CdAgYEr [No. 216] | PET-OMat-S (machine-learned potential) | unit-cell volume 398.1 Å³ | number of formula units Z 4 | volume per atom 24.88 Å³
Ga₅P₂AsSb₂ [No. 44] | HSE | cell volume V 482.2 Å³ | number of formula units Z 2
cubic SrMoO3 [Pm-3m] | GGA-PBE | cell volume 63.87 Å³ | number of formula units Z 1
chalcopyrite Ga₀.₅Al₀.₅P | rSCAN | unit-cell volume (16 atoms) 328.4 Å³
ZnSiP₂ (zinc silicon phosphide) [No. 40] | r²SCAN | volume of the conventional unit cell (32 atoms) 608.6 Å³
ZrV2O5 [Pmc21] | r2SCAN+U | conventional cell volume 325.1 Å³ | number of formula units Z 4
Fe₂SrNaF₇ [No. 74] | PBE+U | unit cell volume (Z = 4) 629.2 Å³ | volume per atom 14.30 Å³
NiPtRu₄ [No. 156] | r²SCAN | cell volume (Z = 1) 80.44 Å³
FeSO₄ (iron(II) sulfate) [No. 82] | r2SCAN+U | conventional cell volume (Z = 2) 190.9 Å³
Pt₃CoFe₄ [No. 123] | PET-OMat-S (machine-learned potential) | unit cell volume (Z = 1) 107.0 Å³
RbCsHCl [No. 160] | vdW-DF3-opt1 | unit-cell volume (hexagonal axes, 12 atoms) 391.0 Å³ | volume per atom 32.58 Å³
Ti₇As [No. 139] | PET-MAD-S 1.6 (machine-learned potential) | cell volume V 263.9 Å³ | number of atoms in the cell 16 | volume per atom 16.49 Å³